When Tl3Sc3TiSe8 in R-3m is calculated with r2SCAN+rVV10, the principal component of the electric field gradient at the titanium site is -0.80 ×10²¹ V/m², the titanium electric field gradient (EFG) asymmetry parameter is 0.00, the Ti NQCC (absolute value) is 4.77 MHz and the highest Ti NQR frequency is 1.02 MHz.

We ran r2SCAN on NbNi9Si2 in P4/mmm and found that its principal component of the electric field gradient at the niobium site is 2.84 ×10²¹ V/m², its niobium electric field gradient (EFG) asymmetry parameter is 0.00, its Nb NQCC (absolute value) is 22.0 MHz, its highest Nb NQR frequency is 3.67 MHz, its principal component of the electric field gradient at the silicon site is 0.15 ×10²¹ V/m² and its silicon electric field gradient (EFG) asymmetry parameter is 0.00.

When Tl3BaMn2F9 in P-3m1 is calculated with r2SCAN+U, the principal component of the electric field gradient at the barium site is -23.4 ×10²¹ V/m², the barium electric field gradient (EFG) asymmetry parameter is 0.00, the Ba NQCC (absolute value) is 133 MHz, the highest Ba NQR frequency is 66.7 MHz, the principal component of the electric field gradient at the manganese site is 1.24 ×10²¹ V/m² and the manganese electric field gradient (EFG) asymmetry parameter is 0.00.

We ran r2SCAN+rVV10 on Ba2SrPbS4 in Imma and found that its principal component of the electric field gradient at the strontium site is -1.11 ×10²¹ V/m², its strontium electric field gradient (EFG) asymmetry parameter is 0.11, its Sr NQCC (absolute value) is 8.22 MHz, its highest Sr NQR frequency is 1.37 MHz, its principal component of the electric field gradient at the lead site is 0.83 ×10²¹ V/m² and its lead electric field gradient (EFG) asymmetry parameter is 0.94.